First-principles data

With HSE06, we obtain for Al4Co6CuNi (I4/mmm) (remark: doubtful: the cell isn't fully relaxed) a volume of the conventional unit cell of 292.6 Å³ and a number of atoms in the cell of 24.
With MS0, we obtain for CdPdAu6 (I4/mmm) a volume of the conventional unit cell (16 atoms) of 268.3 Å³.
Calculations on CoCu7 (Fm-3m) with r2SCAN (remark: not the ground state; doubtful) yield a volume of the conventional unit cell (32 atoms) of 368.3 Å³.
With PBEsol, we obtain for Ba2LaAs2Cl (P-3m1) a volume of the conventional unit cell (6 atoms) of 195.5 Å³.
Calculations on Te (tellurium) (C2/m) with SevenNet-0 (machine-learned potential) (remark: doubtful: it relaxed to a cell whose proportions differ from the given one's by over 8%) yield a volume of the conventional unit cell of 196.4 Å³ and a number of atoms in the cell of 6.
Calculations on Ag2AuBaPt (I4mm) with r2SCAN yield a volume of the conventional unit cell (Z = 2) of 232.0 Å³.
Calculations on rhombohedral lanthanum aluminate (R-3c) with PBE yield a volume of the conventional unit cell (hexagonal axes) of 333.2 Å³ and a number of atoms in the cell of 30.
Calculations on Au2InSb2 (P63/mmc) with r2SCAN yield a volume of the conventional unit cell of 245.2 Å³ and a number of atoms in the cell of 10.
With HSE06, we obtain for ScZr4Al (Cmmm) a volume of the conventional unit cell of 267.3 Å³ and a number of atoms in the cell of 12.
Calculations on AlN3Ti4 MAX phase with GFN1-xTB (tight binding) yield a volume of the conventional unit cell of 163.9 Å³ and a number of formula units Z of 2.
Calculations on I2KTl (R3m) with HSE06 yield a volume of the conventional unit cell (hexagonal axes, Z = 3) of 548.1 Å³.
Calculations on AgHfSi2 (P4/nmm) with PET-OMat-S (machine-learned potential) yield a volume of the conventional unit cell (8 atoms) of 134.7 Å³ and a volume per atom of 16.84 Å³.